Simulation summary

BaAu$_{4}$In$_{2}$Ga intermetallic (No. 166) by r2SCAN → D(E$_{F}$) 0.32 per eV per atom
Sn2SSeTe2 (P3m1), -1% biaxial strain in the (0001) plane by r2SCAN+D3(BJ) → lattice constant a 3.900 angstrom, c 12.65 angstrom, volumetric mass density 6.015 g/cm³, mean nearest-neighbour (NN) spacing 2.764 angstrom, shortest bond length from S to its first coordination sphere 2.660 angstrom, longest center-to-vertex distance in the S coordination polyhedron 2.660 angstrom
CaLa$_{2}$F$_{8}$ (calcium lanthanum fluoride) (No. 12) by r2SCAN → rms vibrational amplitude of calcium along a single axis at T = 298 K 0.089 angstrom, rms vibrational amplitude of lanthanum along a single axis at T = 298 K 0.079 angstrom, rms vibrational amplitude of fluorine along a single axis at T = 298 K 0.110 angstrom
cobalt gallate (No. 74) by vdW-DF3-opt2 → average volume per atom 10 Å³ per atom
Br$_{2}$ClCs$_{4}$F$_{4}$I (No. 38) by LDA → formation energy -2.2 eV/atom
BeTe(001) covered by Zr by r2SCAN → interface energy E$_{int}$ -0.389 J/m²
MnIrO$_{6}$ (manganese iridium oxide) (No. 5) by HSE06 → computed bandgap in the monolayer limit 1.66 eV
CsCoRhS3 (P21/m) by r2SCAN → convex hull distance ΔE$_{hull}$ 18 meV atom⁻¹, E$_{coh}$ per atom 4.07 eV/atom, volumetric mass density 4.74 g/cm³